First-principles data

[HSE06] anatase TiO2 (space group I41/amd), N on O's site (remark: the host may rearrange around N_O(+7); N_O(+7) may not be converged): total magnetisation (charge state +7) = 0 μB
[HSE06] wurtzite gallium mononitride (space group P63mc), C_Ga–Mg_Ga center: total magnetisation (charge state +1) = 1 μB, total magnetisation (charge state 0) = 0 μB